| formula | symmetry | system | functional | remark | maximum power factor divided by relaxation time at 300 K [×10¹⁰ W/(m K² s)] | maximum power factor divided by relaxation time at 600 K [×10¹⁰ W/(m K² s)] | maximum power factor divided by relaxation time at 900 K [×10¹⁰ W/(m K² s)] |
|---|---|---|---|---|---|---|---|
| orthorhombic CaThBr6 | #51 | mobile holes (h⁺) | r2SCAN+SOC | - | 4.4 | 7.9 | 10 |
| stannite Ag2CdGeSe4 | - | mobile holes (h⁺) | r2SCAN+SOC | The undoped crystal's own electrons and holes change the coefficient by 10 μV/K or more up to 10¹⁹ per cm³ at 600 K and up to 10²⁰ at 900 K, and the second set's often at heavier doping and lower temperature too. Those values, of which some even have their sign reversed, hang on the gap, and on giving electrons and holes the same relaxation time. r2SCAN usually makes a gap too narrow. HSE06 gives these bands a gap of 0.81 eV | 16 | 41 | 60 |